Task: estimate the r²SCAN result for CoMn3Sn2V2 (R3m, no. 160).
Answer: unit cell volume (hexagonal axes, 24 atoms) 316.1 Å³

Q: What does GGA-PBEsol give for BeHg3Te4 (I-42m, no. 121)?
A: The unit cell volume (16 atoms) is 493.6 Å³.

Task: estimate the MACE-MPA-0 (machine-learned potential) result for Nb3P4Ta (Imm2, no. 44).
Answer: unit cell volume 247.9 Å³ and number of atoms in the cell 16

Q: What does HSE06 give for AgAl4NiRu2 (P4mm, no. 99)?
A: The unit cell volume is 109.1 Å³ and the number of atoms in the cell is 8.

Q: What does PET-MAD-S 1.6 (machine-learned potential) give for Cl3HgLi (Pm-3m, no. 221)?
A: The unit cell volume (5 atoms) is 144.7 Å³.

Task: estimate the PET-OMat-S+D3(BJ) (machine-learned potential) result for W4Se5Te3 (Pm).
Answer: unit cell volume 262.7 Å³, number of formula units Z 1 and volume per atom 21.89 Å³

Task: estimate the r²SCAN result for Hf4N3Sn2 (Cmcm, no. 63).
Answer: unit cell volume (36 atoms) 563.0 Å³

Q: What does GGA-PBEsol give for CaCu2Se2 (C2/m, no. 12)?
A: The unit cell volume is 188.6 Å³ and the number of formula units Z is 2.

Q: What does r2SCAN+rVV10 give for Ge2Sc2Te5 (P1, no. 1)?
A: The unit cell volume (54 atoms) is 1542 Å³.

Task: estimate the HSE06 result for AsLa4Pt4Sb3 (Imm2, no. 44).
Answer: unit cell volume 588.9 Å³ and number of formula units Z 2

Q: What does r2SCAN+rVV10 give for Rh2S5Zr (P-1, no. 2)?
A: The unit cell volume (Z = 2) is 302.4 Å³.

Task: estimate the HISS result for CoGe2Ni2W (P4mm, no. 99).
Answer: unit cell volume (6 atoms) 78.66 Å³

Task: estimate the HISS result for CuGaV2 (P4/mmm, no. 123).
Answer: unit cell volume 51.36 Å³ and number of atoms in the cell 4

Q: What does r²SCAN give for BSb3N (P321)?
A: The unit cell volume (Z = 3) is 357.3 Å³.

Task: estimate the GGA-PBE result for AuBe (Pm-3m, no. 221).
Answer: unit cell volume (Z = 1) 25.94 Å³ and volume per atom 12.97 Å³

Q: What does PET-OMAD-S (machine-learned potential) give for In3GaTe4 (I-42m)?
A: The unit cell volume is 472.9 Å³, the number of formula units Z is 2 and the volume per atom is 29.56 Å³.